| formula | space group | case | theory | result |
|---|---|---|---|---|
| K2NiF4-type Ca2GeO4 (110) | - | terminated by a half-occupied layer of O over Ca2GeO2 | r²SCAN | bulk CBM minus lowest unoccupied surface-state energy 0.47 eV; direction-averaged surface stress (tensile positive) 1.0 N/m |
| Sr2Ag3GaSn4 | P-4m2 | - | r²SCAN | Bader partial charge averaged over Sr sites 1.42 e; Bader partial charge averaged over Ag sites -0.55 e; Bader partial charge averaged over Ga sites -0.08 e; Bader partial charge averaged over Sn sites -0.28 e |
| SrHCl | P4/nmm | at 600 K | r²SCAN | frequency at 50% cumulative lattice thermal conductivity 78 1/cm; frequency at 90% cumulative lattice thermal conductivity 147 1/cm |
| Sc5Ga2Ge | I4/mcm | - | r²SCAN | zz component of the Ga electric-field-gradient tensor in its principal axis system 4.45 ×10²¹ V/m²; EFG asymmetry parameter η at the Ga site 0.96; size of the Ga NMR quadrupolar coupling CQ 18.4 MHz; position of the highest-frequency peak in the gallium NQR spectrum 10.5 MHz; zz component of the Ge electric-field-gradient tensor in its principal axis system 1.64 ×10²¹ V/m²; EFG asymmetry parameter η at the Ge site 0.00 |
| LiVPO4 | Cmcm | - | HSE06 | maximum absolute site-projected moment within V spheres 2.26 Bohr magnetons |
| ScOCl | Pmmn | at 300 K | r2SCAN+rVV10 | a-axis κph within one 100 nm crystallite 10 W m-1 K-1; grain-interior phonon thermal conductivity parallel to b at 100 nm grain size 8.0 W m-1 K-1; intragranular κ_lat along the c axis (grain size 100 nm) 0.63 W m-1 K-1 |
| Ca3Ag2Ge4 | C2/m | - | r²SCAN | interband imaginary permittivity ε″ at 3 eV 17; interband imaginary permittivity ε″ at 5 eV 6.1 |
| ZrCuGa2 | P4/nmm | - | LDA | DOS near EF (about ±0.2 eV) 0.375 states/eV per atom |